Calculated properties

tetragonal Ti4RhIr (#123) | r²SCAN | unscreened plasma energy of free electrons: 3.78 eV | least unscreened plasma energy over polarisations: 3.04 eV | lowest plasmon: 10.54 eV | sunlight absorbed by an opaque piece: 41 % | daylight through a 10 nm film: 13 % | width of hyperbolic range: 0.00 eV
monoclinic Na2GeSe3 (#14) | r2SCAN+rVV10 | mean electron mass: 0.46 m_e
trigonal Co3Pd2Ge3 (#156) | PBEsol+DMFT | largest lasting moment of a d shell in the paramagnet: 0.685 μB | largest instantaneous moment of a d shell: 1.550 μB | mass enhancement of the quasiparticles: 1.998
rhombohedral V2Mo2O11 (#166), free holes | r2SCAN + SOC (remark: The undoped crystal's own electrons and holes change the coefficient by 10 μV/K or more up to 10¹⁸ per cm³ at 600 K and up to 10¹⁹ at 900 K, and the second set's often at heavier doping and lower temperature too. Those values, of which some even have their sign reversed, hang on the gap, and on giving electrons and holes the same relaxation time. r2SCAN usually makes a gap too narrow. HSE06 gives these bands a gap of 1.74 eV) | highest power factor over relaxation time (300 K): 22 ×10¹⁰ W/(m K² s) | highest power factor over relaxation time (600 K): 31 ×10¹⁰ W/(m K² s) | highest power factor over relaxation time (900 K): 34 ×10¹⁰ W/(m K² s)
rhombohedral RbUBr6 (#148) | r2SCAN+rVV10 (remark: without LO-TO splitting) | top optical phonon: 209 cm-1
trigonal SrIrRhO6 (#162) | optB88-vdW | net moment: 0.1 μB/atom
alpha-SrSiO3 (C2/c) | derived from HSE06, and from the study of self-trapping (r2SCAN, with the carrier's self-interaction removed), with any spin-orbit correction | theoretical band gap, with any spin-orbit shift, less the depth of the self-trapped hole's level: 4.04 eV
TiPd2Sb (P4/mmm), As substituting for Sb, 1 in 8 | HISS | density of states within about 0.4 eV of the Fermi level: 0.391 states/eV per atom
orthorhombic Rb2Al2Si3O10 (#43) | r²SCAN | gap slope with pressure: 221 meV/GPa | theoretical gap slope with log volume: -6.53 eV | theoretical least direct gap slope with log volume: -6.53 eV | hydrostatic bulk modulus: 29.6 GPa
Sr7CaMnFe7O24 (R3m) | r2SCAN+U | states at the Fermi level: 0.12 per eV per atom
LaNi3Al9 (R32) | r²SCAN | energy of formation: -0.5 eV/atom
monoclinic Sr2Cu (#12) | r2SCAN+rVV10 | resistivity times mean free path along worst axis: 33.1 ×10⁻¹⁶ Ω m² | spin polarisation of current: 3 %
RaMn2F6 (P-31m) | r2SCAN + SOC | magnetic anisotropy constant: -0.13 MJ/m³ | magnetic anisotropy energy: -0.064 meV per magnetic atom | spin magnetisation: 0.75 T
orthorhombic Ta2VCN2 (#40) | AM05 | density of states within about 0.4 eV of the Fermi level: 0.301 states/eV per atom
orthorhombic BaYbCdSbP (#36) | r2SCAN+rVV10 | plasma frequency: 0.60 eV | rms Fermi velocity: 1.80 ×10⁵ m/s | resistivity times mean free path: 365 ×10⁻¹⁶ Ω m² | lowest plasma frequency: 0.33 eV | highest plasma frequency: 0.90 eV | resistivity times mean free path along best axis: 189 ×10⁻¹⁶ Ω m²
tetragonal HgTe2 (#115) | r2SCAN+rVV10, from the optical spectrum | plasma energy of the free electrons: 5.49 eV
BaY2Te4 (Pnma), Y vacancy, site 4c at 0.06 0.25 0.39 | HSE06 | transition level above valence band (-1/-3): 0.62 eV | transition level below conduction band (-1/-3): 0.79 eV
rhombohedral Cs2MgC2O6 (#166) | G0W0+BSE | binding energy of the lowest direct exciton: 1.486 eV | refractive index at 589 nm with excitons: 1.659
Bi2Te3 (0001) (R-3m)/LaSeF (10-12) (P63/mmc) stack, coincidence cell 2 | r2SCAN+rVV10 with HSE06 band edges | valence offset (film less substrate): 0.0190 eV | conduction offset (film less substrate): -2.17 eV
hexagonal V2ReN3 (#187) | r²SCAN | energy of formation: -0.7 eV/atom
monoclinic CaRuF5 (#14) | r²SCAN | Neel temperature: 3.3 K | mean field temperature: 7.4 K | Curie Weiss temperature: -6.6 K | magnon bandwidth: 4.0 meV | fastest magnon speed: 2.1 km/s | slowest magnon speed: 0.54 km/s
ScF3 (P6/mmm), electrons | HSE06 + SOC | highest power factor over relaxation time (300 K): 20 ×10¹⁰ W/(m K² s) | highest power factor over relaxation time (600 K): 41 ×10¹⁰ W/(m K² s) | highest power factor over relaxation time (900 K): 56 ×10¹⁰ W/(m K² s)
AgCuPS4 (I-4) | AM05 | density of states within about 0.2 eV of the Fermi level: 0.648 states/eV per atom
monoclinic PbAc2Br8 (#12) | r²SCAN | r2SCAN gap without the coupling: 3.45 eV
triclinic HfTiO4 (#2), Al incorporated on the Ti sublattice (Al(Ti)) | DD-RSH-CAM | transition level above valence band (+1/0): 1.66 eV | transition level below conduction band (+1/0): 4.40 eV | transition level above valence band (0/-1): 1.95 eV | transition level below conduction band (0/-1): 4.11 eV
orthorhombic CaZr2IrO8 (#65) | r²SCAN | electron mass (along a): 1.2 m_e | electron mass (along b): 25 m_e | electron mass (along c): 37 m_e
Ag (001) on top of TiO2-terminated BaTiO3 (001) | r2SCAN+rVV10 | spacing: 2.41 Å
rhombohedral CsHf2(PO4)3 (#167) | r²SCAN | rms displacement at 298 K (O, c): 0.095 Å | rms displacement at 298 K (O, perpendicular to c): 0.106 Å
DyAlGe (Cmcm) | r²SCAN | elastic constant (C44): 55.3 GPa | elastic constant (C55): 47.9 GPa | elastic constant (C66): 86.5 GPa
alpha-Hg2MoO4 | GW (G₀W₀@HSE06) | theoretical band gap: 3.2 eV
B2NP (P-4m2), +3% biaxial strain in the (110) plane, other dimensions held | GFN1-xTB (tight binding) | energy relative to the unstrained cell: 26.96 meV/atom | mean in-plane stress, positive in tension: 15.40 GPa
cubic CrFeSb (#216) | r²SCAN | site moments (Cr): 3.41 μB | site moments (Fe): -2.59 μB | site moments (Sb): -0.05 μB